Simulation summary

| Formula | Symmetry | Functional | Effective mass of conduction electrons within the a–b plane [m₀] | Electron effective mass along the c axis [m₀] |
|---|---|---|---|---|
| Mg2AlSbO6 | R3 | r²SCAN | 0.45 | 0.41 |